formula & space group & functional & result \\
\hline
La$_2$Zr$_2$O$_7$ pyrochlore & - & DFT (r2SCAN) & mean force-constant self-term for La 182 N/m; mean force-constant self-term for Zr 321 N/m; mean force-constant self-term for O 167 N/m \\
CH$_5$ClNO$_3$PZn & P2$_1$/c & r²SCAN+rVV10 & mean force-constant self-term for N 975 N/m; mean force-constant self-term for H 247 N/m; mean force-constant self-term for Zn 180 N/m; mean force-constant self-term for C 774 N/m; mean force-constant self-term for P 992 N/m; mean force-constant self-term for O 350 N/m \\
CuInCr4Se8 & F-43m & DFT (r2SCAN) & mean force-constant self-term for Cu 50 N/m; mean force-constant self-term for In 147 N/m; mean force-constant self-term for Cr 166 N/m; mean force-constant self-term for Se 135 N/m \\
Cr$_3$B$_7$O$_{13}$I boracite & - & r²SCAN+U & mean force-constant self-term for Cr 192 N/m; mean force-constant self-term for B 515 N/m; mean force-constant self-term for O 420 N/m; mean force-constant self-term for I 77 N/m \\
Bi$_2$GeSe$_4$ & R$\bar{3}$m & r²SCAN+rVV10 & mean force-constant self-term for Bi 89 N/m; mean force-constant self-term for Ge 37 N/m; mean force-constant self-term for Se 72 N/m \\
Ba$_3$Mg$_2$Sb$_4$ & C2/m & r²SCAN+rVV10 & mean force-constant self-term for Ba 54 N/m; mean force-constant self-term for Mg 66 N/m; mean force-constant self-term for Sb 78 N/m \\
Ru(TeO$_3$)$_2$ & P2$_1$/c & DFT (r2SCAN) & mean force-constant self-term for Ru 558 N/m; mean force-constant self-term for Te 424 N/m; mean force-constant self-term for O 222 N/m \\
Cs$_2$Ag$_2$TiS$_4$ & P4$_2$/mcm & r²SCAN+rVV10 & mean force-constant self-term for Cs 30 N/m; mean force-constant self-term for Ag 60 N/m; mean force-constant self-term for Ti 290 N/m; mean force-constant self-term for S 119 N/m \\
Ag$_2$InBS$_4$ & I$\bar{4}$ & DFT (r2SCAN) & mean force-constant self-term for Ag 45 N/m; mean force-constant self-term for In 154 N/m; mean force-constant self-term for B 203 N/m; mean force-constant self-term for S 164 N/m \\
CaCrP$_2$O$_7$ & P$\bar{1}$ & r²SCAN+U & mean force-constant self-term for Ca 126 N/m; mean force-constant self-term for Cr 191 N/m; mean force-constant self-term for P 1024 N/m; mean force-constant self-term for O 360 N/m \\
ZrSnSeS$_3$ & Pmn2$_1$ & r²SCAN+rVV10 & mean force-constant self-term for Zr 142 N/m; mean force-constant self-term for Sn 155 N/m; mean force-constant self-term for Se 116 N/m; mean force-constant self-term for S 113 N/m \\
BaGeAs$_2$ & I$\bar{4}$2d & r²SCAN+rVV10 & mean force-constant self-term for Ba 54 N/m; mean force-constant self-term for Ge 166 N/m; mean force-constant self-term for As 118 N/m \\
LaRh(BO3)2 & R-3 & DFT (r2SCAN) & mean force-constant self-term for La 154 N/m; mean force-constant self-term for Rh 513 N/m; mean force-constant self-term for B 602 N/m; mean force-constant self-term for O 332 N/m \\
BaLaCuTe2Se & Cmcm & r²SCAN+rVV10 & mean force-constant self-term for Ba 56 N/m; mean force-constant self-term for La 115 N/m; mean force-constant self-term for Cu 37 N/m; mean force-constant self-term for Te 84 N/m; mean force-constant self-term for Se 86 N/m \\
Fe$_2$Sc$_2$O$_7$ & Fd$\bar{3}$m & r²SCAN+U & mean force-constant self-term for Fe 326 N/m; mean force-constant self-term for Sc 138 N/m; mean force-constant self-term for O 167 N/m \\
CrTiF6 & P-1 & r²SCAN+U & mean force-constant self-term for Cr 435 N/m; mean force-constant self-term for Ti 346 N/m; mean force-constant self-term for F 134 N/m \\